Calculated properties

r2SCAN predicts that Rb2Li2SnO4 [C2/m] has an electron density-of-states effective mass of 0.42 m_0, an effective density of states in the conduction band at 300 K of 6.8e+18 per cm³, a spacing of the two lowest CBs of 2.51 eV, a hole eff. mass of 2.6 m_0, a valence-band density-of-states effective mass of 2.7 m_0 and a NV (300 K) of 1.1e+20 per cm³.
r2SCAN+rVV10 gives lanthanum oxide iodide [P4/nmm, No. 129] an electron density-of-states effective mass of 1.2 m_0, an effective density of states in the conduction band at 300 K of 3.1e+19 per cm³, a spacing of the two lowest CBs of 0.41 eV, a hole eff. mass of 1.1 m_0, a valence-band density-of-states effective mass of 2.7 m_0 and a NV (300 K) of 1.1e+20 per cm³.
r2SCAN predicts that Eu3(BO3)2F3 [C2/c, No. 15] has an electron density-of-states effective mass of 18 m_0, an effective density of states in the conduction band at 300 K of 2e+21 per cm³, an energy difference from the first conduction band to the next with the same spin of 0.00 eV, a separation between the spin-up and spin-down conduction band minima of 3.87 eV, a hole eff. mass of 19 m_0 and a valence-band density-of-states effective mass of 15 m_0.
r2SCAN predicts that CsAg2GaF6 [R-3, No. 148] has an electron density-of-states effective mass of 0.49 m_0, an effective density of states in the conduction band at 300 K of 8.6e+18 per cm³, a spacing of the two lowest CBs of 3.22 eV, a hole eff. mass of 28 m_0, a valence-band density-of-states effective mass of 35 m_0 and a NV (300 K) of 5.1e+21 per cm³.
r2SCAN+rVV10 predicts that CsBi2CuS4 [Cmc2_1, No. 36] has an electron density-of-states effective mass of 0.80 m_0, an effective density of states in the conduction band at 300 K of 1.8e+19 per cm³, a spacing of the two lowest CBs of 0.00 eV, a hole eff. mass of 1.7 m_0, a valence-band density-of-states effective mass of 2.9 m_0 and a NV (300 K) of 1.2e+20 per cm³.
r2SCAN gives Cs3PmSb2O6 [P-3m1, No. 164] an electron density-of-states effective mass of 5.5 m_0, an effective density of states in the conduction band at 300 K of 3.3e+20 per cm³, a spacing of the two lowest CBs of 0.00 eV, a hole eff. mass of 1.3 m_0, a valence-band density-of-states effective mass of 1.2 m_0 and a NV (300 K) of 3.5e+19 per cm³.
r2SCAN predicts that CaAl4O7 [C2/c] has an electron density-of-states effective mass of 0.46 m_0, an effective density of states in the conduction band at 300 K of 7.8e+18 per cm³, a spacing of the two lowest CBs of 2.17 eV, a hole eff. mass of 5.6 m_0, a valence-band density-of-states effective mass of 7.3 m_0 and a NV (300 K) of 5e+20 per cm³.
r2SCAN+U predicts that Cs2UBr2Cl4 [I4/mmm, No. 139] has an electron density-of-states effective mass of 20 m_0, an effective density of states in the conduction band at 300 K of 2.3e+21 per cm³, an energy difference from the first conduction band to the next with the same spin of 0.42 eV, a separation between the spin-up and spin-down conduction band minima of 0.96 eV, a hole eff. mass of 40 m_0 and a valence-band density-of-states effective mass of 18 m_0.
r2SCAN gives sodium tetrahydroxocuprate [Pna2_1, No. 33] an electron density-of-states effective mass of 9.6 m_0, an effective density of states in the conduction band at 300 K of 7.4e+20 per cm³, an energy difference from the first conduction band to the next with the same spin of 0.00 eV, a separation between the spin-up and spin-down conduction band minima of 1.12 eV, a hole eff. mass of 4.2 m_0 and a valence-band density-of-states effective mass of 2.9 m_0.
r2SCAN+rVV10 gives Na2Sr3ThS6 [C2/m] an electron density-of-states effective mass of 0.73 m_0, an effective density of states in the conduction band at 300 K of 1.6e+19 per cm³, a spacing of the two lowest CBs of 0.59 eV, a hole eff. mass of 2.6 m_0, a valence-band density-of-states effective mass of 3.1 m_0 and a NV (300 K) of 1.4e+20 per cm³.
r2SCAN+rVV10 predicts that H3O2 [C2/c, No. 15] has an electron density-of-states effective mass of 5.7 m_0, an effective density of states in the conduction band at 300 K of 3.4e+20 per cm³, a spacing of the two lowest CBs of 0.00 eV, a hole eff. mass of 8.6 m_0, a valence-band density-of-states effective mass of 15 m_0 and a NV (300 K) of 1.4e+21 per cm³.
r2SCAN+rVV10 gives Rb2NbNiS4 [Fddd, No. 70] an electron density-of-states effective mass of 17 m_0, an effective density of states in the conduction band at 300 K of 1.8e+21 per cm³, an energy difference from the first conduction band to the next with the same spin of 0.00 eV, a hole eff. mass of 27 m_0, a valence-band density-of-states effective mass of 14 m_0 and a NV (300 K) of 1.3e+21 per cm³.